Formula  Symmetry  Method  Density of electronic states at εF [per eV per atom]
V₂Se₃  P2₁/m  r2SCAN  0.036